Task: estimate the r2SCAN meta-GGA result for Ta3Al2N (space group P4_132).
Answer: DOS at EF 0.26 per eV per atom

Q: What does r2SCAN meta-GGA give for LiLa2Pt4Si3 (space group P-4m2)?
A: The DOS at EF is 0.43 per eV per atom.

Task: estimate the r2SCAN meta-GGA result for BaPt2Al (space group R-3m).
Answer: DOS at EF 0.37 per eV per atom

Q: What does r2SCAN meta-GGA give for NbRhZn (space group Imm2)?
A: The DOS at EF is 0.52 per eV per atom.

Task: estimate the r2SCAN meta-GGA result for La2GaSn2 (space group C2/m).
Answer: DOS at EF 0.17 per eV per atom

Q: What does r2SCAN meta-GGA give for Ti5AuSb3 (space group P63/mcm)?
A: The DOS at EF is 0.43 per eV per atom.

Task: estimate the r2SCAN meta-GGA result for MgZrTi2 (space group P4mm).
Answer: DOS at EF 0.74 per eV per atom

Q: What does r2SCAN meta-GGA give for CaCo2Zn (space group R3m)?
A: The DOS at EF is 0.47 per eV per atom.